| crystal | space group | system | functional | full width at half maximum of the emission band at room temperature for hole capture at charge 0 [eV] |
|---|---|---|---|---|
| orthorhombic Y2W3O12 | Pbcn | Zr on Y's site | r2SCAN with HSE06 band edges | 0.50 |